Simulation summary

monoclinic La3NiPd (C2/m) was studied in DFT (r2SCAN), where its ⟨V_Bader⟩(La) equals 28.1 Å³, its ⟨V_Bader⟩(Ni) equals 21.4 Å³ and its ⟨V_Bader⟩(Pd) equals 31.0 Å³.

Within DFT (r2SCAN), the (101) surface of Y3VO6 (Ibca) (remark: may be polar) is found to have a γ_surf of 1.2 J/m^2.

Within r²SCAN+U+rVV10, rhombohedral RbNa2VCl6 (R3) is found to have an average electron effective mass of 11.00 m₀.

Within r²SCAN+rVV10, monoclinic ordered Cs0.5K0.5TlBr2 (P2/m) is found to have an average electron effective mass of 0.48 m₀.

Within r²SCAN + spin-orbit coupling, valence-band holes in tetragonal Ba5BiSbO2 (P4/mmm) (remark: The undoped crystal's own electrons and holes change the coefficient by 10 μV/K or more up to 10¹⁸ per cm³ at 600 K and up to 10¹⁹ at 900 K, and the second set's often at heavier doping and lower temperature too. Those values, of which some even have their sign reversed, hang on the gap, and on giving electrons and holes the same relaxation time. r2SCAN usually makes a gap too narrow. HSE06 gives these bands a gap of 0.52 eV) is found to have a S at carrier concentration 1e+18 cm⁻³ and T = 300 K of 319 μV/K, a S at carrier concentration 1e+19 cm⁻³ and T = 300 K of 153 μV/K, a S at carrier concentration 1e+20 cm⁻³ and T = 300 K of 68 μV/K and a S at carrier concentration 1e+21 cm⁻³ and T = 300 K of 31 μV/K.

hexagonal ordered Zr0.5Ti0.5CrGe (P-62m) (double counting: fixed, bands: r2scan, kelvin: 600) was studied in r²SCAN+DMFT at 600 K with a fixed double counting, where its smaller of the magnetic-ion shares of the valence and conduction band edge states in DMFT, taken as 0 when no gap exists or a wide band sets it equals 0.00 %.

monoclinic AuTeI (P2_1/c) (on the r2SCAN+rVV10 structure) was studied in DD-r²SCANH with spin-orbit coupling, where its theoretical energy band gap equals 1.2 eV. When AuTeI (P21/c) is measured, the optical gap is 0.9 eV (approximate value, spectral reflectance).

MgPt2Al2 (Pmmn) was studied in DFT (r2SCAN), where its elastic constant C44 equals 59.8 GPa, its elastic constant C55 equals 53.9 GPa and its elastic constant C66 equals 12.8 GPa.